Calculated properties

- Mn3Co4Si in I4/mmm, (114) surface, ending in Mn3Co4Si over Mn3Co4Si: r²SCAN outer atoms move out from slab middle (Co) 0.06 Å, outer atoms move out from slab middle (Mn) 0.01 Å, outer atoms move out from slab middle (Si) -0.19 Å
- Ta2NiSe5 in Cmcm, (041) surface, ending in Se (out of 3 Se) over Se, half a plane of Ta, Ni, Se, Ta, 3 Se, 2 Se (out of 3 Se) and Se: r²SCAN+rVV10 outer atoms move out from slab middle (Se) -0.28 Å